Ga2Se2S (space group Cc) / DFT-r2SCAN / elastic stiffness constant C46 -0.9 GPa
C15H12ClN3O (space group P-1) / r2SCAN+rVV10 / elastic stiffness constant C24 0.3 GPa / elastic stiffness constant C25 0.5 GPa / elastic stiffness constant C26 8.6 GPa / elastic stiffness constant C34 -3.3 GPa / elastic stiffness constant C35 -4.0 GPa / elastic stiffness constant C36 1.0 GPa
SnCaBa2S4 (space group P2/m) / r2SCAN+rVV10 / elastic stiffness constant C44 38.8 GPa / elastic stiffness constant C55 40.2 GPa / elastic stiffness constant C66 29.6 GPa / elastic stiffness constant C15 -14.3 GPa / elastic stiffness constant C25 13.8 GPa / elastic stiffness constant C35 1.4 GPa
BaGa2GeSe6 (space group P1) / r2SCAN+rVV10 / elastic stiffness constant C11 69.3 GPa / elastic stiffness constant C12 19.4 GPa / elastic stiffness constant C13 12.3 GPa / elastic stiffness constant C22 64.5 GPa / elastic stiffness constant C23 21.0 GPa / elastic stiffness constant C33 67.4 GPa
InRu4Y5 (space group P4/mmm) / DFT-r2SCAN / elastic stiffness constant C11 183 GPa / elastic stiffness constant C12 59.4 GPa / elastic stiffness constant C13 68.3 GPa / elastic stiffness constant C33 134 GPa / elastic stiffness constant C44 39.5 GPa / elastic stiffness constant C66 38.5 GPa
C9H10O4 (space group P1) / r2SCAN+rVV10 / elastic stiffness constant C45 -0.6 GPa / elastic stiffness constant C46 4.7 GPa / elastic stiffness constant C56 -0.9 GPa
CuGd2RbS4 (space group Cmcm) / DFT-r2SCAN / elastic stiffness constant C44 26.2 GPa / elastic stiffness constant C55 31.6 GPa / elastic stiffness constant C66 42.8 GPa
NiMgGeO4 (space group Imma) / r2SCAN+U / elastic stiffness constant C44 121 GPa / elastic stiffness constant C55 108 GPa / elastic stiffness constant C66 44.5 GPa